- C12H11Br2CuN3 (No. 4): r²SCAN+rVV10 hole mass (at 2° from the normal to the ab plane) 1.9 m_e, hole mass (along b) 4.5 m_e, hole mass (at 2° from a) 28 m_e
- VNiRbO4 (No. 148): r²SCAN+U hole mass (in the ab plane) 2.2 m_e
- V2RaO5 (No. 59): r²SCAN+U hole mass (along a) 3.5 m_e, hole mass (along c) 40 m_e
- ReLiNaF6 (No. 163): r2SCAN meta-GGA hole mass (in the ab plane) 39 m_e
- C10H13BrO2 (P21): r²SCAN+rVV10 hole mass (along b) 8.4 m_e, hole mass (at 13° from c) 17 m_e, hole mass (at 13° from the normal to the bc plane) 23 m_e
- CaC2O4N4H6 (P21/c): r²SCAN+rVV10 hole mass (along b) 3.5 m_e, hole mass (at 3° from c) 3.8 m_e, hole mass (at 3° from the normal to the bc plane) 17 m_e
- β-GaLiO2: r2SCAN meta-GGA hole mass (along c) 0.94 m_e, hole mass (along b) 3.9 m_e, hole mass (along a) 4.2 m_e
- CuCaBaF6 (No. 74): r2SCAN meta-GGA hole mass (along b) 21 m_e
- ZnIn2S4 (P-42m): r2SCAN meta-GGA hole mass (in the ab plane) 1.0 m_e, hole mass (along c) 1.1 m_e
- V2ThO6 (No. 12): r²SCAN+U hole mass (at 14° from [10−1]) 1.6 m_e, hole mass (at 13° from [101]) 3.0 m_e, hole mass (along b) 4.4 m_e
- BaAg2TiO4 (I222): r2SCAN meta-GGA hole mass (along c) 0.94 m_e, hole mass (along a) 1.0 m_e, hole mass (along b) 1.6 m_e
- calcium oxyapatite (Ca10O25P6): r2SCAN meta-GGA hole mass (along c) 19 m_e
- AuKS3 (No. 15): r²SCAN+rVV10 hole mass (at 3° from the normal to the bc plane) 0.92 m_e, hole mass (at 3° from c) 1.9 m_e, hole mass (along b) 5.2 m_e
- FeHoTeO6 (No. 163): r²SCAN+U hole mass (in the ab plane) 7.0 m_e, hole mass (along c) 16 m_e
- TlKSiSe3 (No. 12): r²SCAN+rVV10 hole mass (along b) 0.52 m_e, hole mass (along a) 2.1 m_e, hole mass (normal to the ab plane) 3.5 m_e
- SrCaBiCmO6 (No. 2): r2SCAN meta-GGA hole mass (at 4° from [110]) 5.4 m_e, hole mass (at 6° from [1−10]) 8.9 m_e
- YSiO (No. 166): r2SCAN meta-GGA hole mass (in the ab plane) 3.0 m_e, hole mass (along c) 0.40 m_e
- VCaCs2Br6 (No. 166): r²SCAN+U+rVV10 hole mass (in the ab plane) 14 m_e
- KAs2 (No. 12): r²SCAN+rVV10 hole mass (at 10° from c) 0.36 m_e, hole mass (at 10° from the normal to the bc plane) 0.76 m_e, hole mass (along b) 0.87 m_e
- BiAgRbF5 (No. 15): r2SCAN meta-GGA hole mass (at 10° from [101]) 2.2 m_e, hole mass (along b) 2.3 m_e, hole mass (along [10−1]) 4.7 m_e
- BePH3 (C2): r²SCAN+rVV10 hole mass (along a) 0.49 m_e, hole mass (along b) 0.50 m_e
- LaBaLiBr6 (No. 163): r²SCAN+rVV10 hole mass (in the ab plane) 17 m_e, hole mass (along c) 2.3 m_e
- CrAg5Cl8 (No. 65): r²SCAN+U hole mass (along b) 0.69 m_e, hole mass (along a) 1.4 m_e, hole mass (along c) 1.7 m_e
- Nd4N2S3 (No. 12): r2SCAN meta-GGA hole mass (at 10° from the normal to the ab plane) 0.42 m_e, hole mass (along b) 1.3 m_e, hole mass (at 10° from a) 5.0 m_e
- ordered Sr0.25Ca0.75MgSi2O6 (No. 3): r2SCAN meta-GGA hole mass (at 20° from the normal to the bc plane) 1.8 m_e, hole mass (at 4° from [10−1]) 8.4 m_e, hole mass (along b) 24 m_e
- AlAgCsF6 (No. 62): r2SCAN meta-GGA hole mass (along c) 11 m_e, hole mass (along b) 14 m_e
- gittinsite (ZrCaSi2O7): r2SCAN meta-GGA hole mass (at 26° from a) 2.3 m_e, hole mass (along b) 5.7 m_e, hole mass (at 26° from the normal to the ab plane) 6.0 m_e
- SmCsSiS4 (No. 19): r²SCAN+rVV10 hole mass (along b) 0.83 m_e, hole mass (along a) 3.6 m_e
- MnCa2O4 (No. 142): r²SCAN+U hole mass (in the ab plane) 3.7 m_e, hole mass (along c) 1.8 m_e
- ScAuGeS3 (No. 63): r2SCAN meta-GGA hole mass (along b) 0.19 m_e, hole mass (along a) 0.39 m_e, hole mass (along c) 1.5 m_e
- K2SH2Se (No. 6): r2SCAN meta-GGA hole mass (at 23° from [10−1]) 1.8 m_e, hole mass (along b) 1.9 m_e, hole mass (along [101]) 2.0 m_e
- Y4N2S3 (No. 15): r2SCAN meta-GGA hole mass (at 17° from c) 0.95 m_e, hole mass (at 17° from the normal to the bc plane) 2.7 m_e, hole mass (along b) 3.4 m_e